C7H2BrCl2N (P21/c) by r2SCAN+rVV10 -> nearest-neighbour C–H distance 1.08 angstrom, nearest-neighbour C–N distance 1.16 angstrom, nearest-neighbour C–C distance 1.38 angstrom, nearest-neighbour C–Cl distance 1.71 angstrom, nearest-neighbour C–Br distance 1.88 angstrom
C12H10Cl2CsN2O4 (P-1) by r2SCAN+rVV10 -> nearest-neighbour Cs–O distance 2.95 angstrom
PtIrGe4 (I41/amd) by r²SCAN -> nearest-neighbour Ir–Ge distance 2.56 angstrom, nearest-neighbour Pt–Ge distance 2.60 angstrom
NaK3Cs4Cl8 (R-3m) by r2SCAN+rVV10 -> nearest-neighbour Na–Cl distance 3.00 angstrom, nearest-neighbour K–Cl distance 3.11 angstrom, nearest-neighbour Cs–Cl distance 3.39 angstrom
Ac4O2Se3F2 (P-3m1) by r²SCAN -> nearest-neighbour Ac–O distance 2.46 angstrom, nearest-neighbour Ac–F distance 2.50 angstrom, nearest-neighbour Ac–Se distance 3.26 angstrom
AlIn5Y6 (Cmmm) by r²SCAN -> nearest-neighbour Y–Al distance 3.19 angstrom, nearest-neighbour Y–In distance 3.21 angstrom
ordered Ba0.25Sr0.375Ca0.375 (R32) by r²SCAN -> nearest-neighbour Sr–Ca distance 3.90 angstrom, nearest-neighbour Ba–Ca distance 4.24 angstrom
BaNaBSe3 (C2/m) by r2SCAN+rVV10 -> nearest-neighbour B–Se distance 1.94 angstrom, nearest-neighbour Na–Se distance 2.84 angstrom, nearest-neighbour Ba–Se distance 3.34 angstrom
Y3La5 (P4/mmm) by r²SCAN -> nearest-neighbour La–Y distance 3.65 angstrom, nearest-neighbour La–La distance 3.73 angstrom
NiFr6Si2O8 (P-1) by r2SCAN+U -> nearest-neighbour Si–O distance 1.63 angstrom, nearest-neighbour Ni–O distance 1.91 angstrom, nearest-neighbour Fr–O distance 2.93 angstrom
SnPbKBr6 (P-31c) by r2SCAN+rVV10 -> nearest-neighbour Sn–Br distance 2.78 angstrom, nearest-neighbour Pb–Br distance 3.02 angstrom, nearest-neighbour K–Br distance 3.24 angstrom
NiEuAs2 (Cmcm) by r²SCAN -> nearest-neighbour Ni–As distance 2.33 angstrom, nearest-neighbour Eu–As distance 3.12 angstrom
Au4Sc3Ge2 (P-62m) by r²SCAN -> nearest-neighbour Au–Ge distance 2.56 angstrom, nearest-neighbour Au–Au distance 2.77 angstrom, nearest-neighbour Sc–Au distance 2.85 angstrom
Cs2CaSe2O6 (R-3m) by r²SCAN -> nearest-neighbour Se–O distance 1.70 angstrom, nearest-neighbour Ca–O distance 2.39 angstrom, nearest-neighbour Cs–O distance 3.25 angstrom
In5Cu3Y2 (Ibam) by r²SCAN -> nearest-neighbour Cu–In distance 2.48 angstrom, nearest-neighbour Y–In distance 3.14 angstrom
Tl2CmP2S7 (C2/m) by r2SCAN+rVV10 -> nearest-neighbour P–S distance 2.00 angstrom, closest curium–sulfur separation 2.82 angstrom, nearest-neighbour Tl–S distance 3.13 angstrom